DFT results

[r²SCAN shifted to the HSE06 gap] Cs3Au2F (Cmcm, #63): n∞ = 2.04, ε_inf = 4.16, index of refraction at 589 nm = 2.23, Δn (long-wavelength limit) = 0.024, refractive-index anisotropy at 589 nm = 0.073, photon energy hν at the 1 per micron onset of direct absorption = 2.72 eV
[r²SCAN] CaZn2Si2O7·H2O (Aea2, #41): √⟨u_a²⟩ of O at 298 K = 0.101 Å, RMS atomic displacement (O, b axis, 298 K) = 0.100 Å, O c-axis RMS displacement at 298 K = 0.093 Å
[r²SCAN] YTiTaO6 (yttrium titanium tantalate) (P2_1/c, #14): ε_inf = 4.75, vibrational part of the static dielectric constant = 16.9, optical index n = 2.18, refractive index anisotropy (Δn) = 0.095, reflectance in the transparent region below the gap = 0.138, electronic polarisability = 14.0 Å³ per formula unit
[r²SCAN+rVV10] Y3GeTe2 (C2/c, #15): lightness (L*) = 65, a* (CIELAB colour) = -2, CIE 1976 b* coordinate = -1, C* = 2
[r²SCAN] Ti4PdC2 (Cmcm, #63): mean atomic volume = 13.0 Å³/atom
[SevenNet-0 (machine-learned potential)] Hf4CN (I4_1md, #109) (remark: without LO-TO splitting): highest optical phonon frequency at Γ = 549 cm-1
[r²SCAN] Zn2GaAsO6 (C2/c, #15): number of electrons in occupied 3d states per Zn atom = 9.9, occupied Zn 3d band center relative to the valence band maximum = -4.07 eV, number of electrons in occupied 4s states per Ga atom = 0.5, occupied Ga 4s band center relative to the valence band maximum = -5.91 eV, number of electrons in occupied 4p states per Ga atom = 0.7, occupied Ga 4p band center relative to the valence band maximum = -3.96 eV
[r²SCAN] monoclinic hafnium oxide, H interstitial paired with a Ta atom occupying a Hf lattice site: (+2/0) CTL above the VBM = 2.86 eV, (0/-1) CTL above the VBM = 4.25 eV, (-1/-2) CTL above the VBM = 4.69 eV
[r²SCAN] Sr3Ga4O9 (P-1, #2) (remark: no self-trapped carrier was found): self-trapping energy of the electron polaron = 0.00 eV
[HSE] sinoite (disilicon dinitride oxide), H interstitial paired with a P atom occupying a Si lattice site (remark: some electrons of P_Si–H_i(-4) may be the host's own; P_Si–H_i(-4) may not be converged; the host may rearrange around P_Si–H_i(-4); some electrons of P_Si(-3) may be the host's own): E_bind (positive if bound) for n-type limit, EF = Ec = -0.18 eV
[HSE] CsLaTe2 (R3m, #160), (11-20) slab, 9.3 Å film: surface energy = 0.37 J m-2
[r²SCAN shifted to the HSE06 gap] Cs3Rb2NpO6 (C2/m): refractive index for 589 nm light polarised parallel to the a-axis = 1.87, refractive index for 589 nm light polarised parallel to the b-axis = 1.87, index of refraction at 589 nm for light polarized perpendicular to the ab-plane = 1.90
[PET-OMat-S (machine-learned potential)] YTi2Mn3 (P4/mmm, #123), on the lattice of YTi2Ru3 (remark: without LO-TO splitting): highest optical phonon frequency at Γ = 223 cm-1
[r²SCAN+SOC] BaS3 (barium trisulfide) (P-42_1m, #113), p-type conduction: Seebeck coefficient (1e+18 cm⁻³ doping, 600 K) = 713 uV/K, Seebeck coefficient (1e+19 cm⁻³ doping, 600 K) = 515 uV/K, Seebeck coefficient (1e+20 cm⁻³ doping, 600 K) = 322 uV/K, Seebeck coefficient (1e+21 cm⁻³ doping, 600 K) = 157 uV/K
[r²SCAN] RbCdInIBr5 (P1, #1): mean I–neighbor distance (2 nearest neighbors) = 2.937 Å
[r²SCAN] PdCuAg (C2/m, #12): plasma energy = 6.62 eV, rms Fermi velocity ⟨v_F²⟩^(1/2) = 9.21 ×10⁵ m/s, product of electrical resistivity ρ and carrier mean free path λ = 10.6 ×10⁻¹⁶ Ω m², lowest free-carrier plasma energy = 6.47 eV, maximum Drude plasma frequency = 6.70 eV, resistivity–mean free path product along the best axis = 10.1 ×10⁻¹⁶ Ω m²
[r²SCAN] Mg2Ag5In (Pbam): orbital-resolved DOS at EF for Ag 4d (eV⁻¹ per Ag atom) = 0.034, orbital-resolved DOS at EF for In 5s (eV⁻¹ per In atom) = 0.093, orbital-resolved DOS at EF for In 5p (eV⁻¹ per In atom) = 0.49
[HISS+SOC] Mg5ZnTe6 (P-31m), -2% uniaxial strain along [0001]: theoretical min. direct gap = 0.443 eV, E(ε) − E(0) = 2.919 meV per atom, uniaxial normal stress (compression negative) = -1.815 GPa
[HSE] a-Al0.25Si0.125O0.625, N atom occupying an O site, mean over sites (remark: this method missed its lab check; a learned potential made the glass; HSE06 spreads holes too much in silica; only 2 of 6 sites gave a value): vertical (Franck–Condon) +1 → 0 transition level above the VBM = 5.59 eV, vertical transition level (+1 → 0), depth below the conduction band minimum = 0.13 eV
[r²SCAN+U] Ba3MnO5 (I4/mcm): E(VB) − E(VB−1) in the spin channel of the valence-band maximum = 0.15 eV
[r²SCAN] ZrRh4Zn2Al (P4/mmm, #123): bulk modulus = 198 GPa
[r²SCAN+SOC] Bi2ZrS5 (Cmcm, #63): spin splitting ΔEVB = 0.00 meV, spin-splitting parameter α of the valence band = 0.00 eV Å, conduction-band spin splitting = 0.00 meV, conduction-band spin-splitting coefficient α = 0.00 eV Å
[r²SCAN] MgV2O6 (magnesium metavanadate) (Amm2, #38) (remark: signs depend on the cell's orientation): piezoelectric modulus e15 = 0.02 C/m2, piezoelectric modulus e24 = -0.16 C/m2, piezoelectric modulus e31 = 0.09 C/m2, piezoelectric modulus e32 = -0.16 C/m2, piezoelectric modulus e33 = 0.32 C/m2
[r²SCAN] CuCo4AlSe8 (F-43m, #216): heat of formation = -0.45 eV atom⁻¹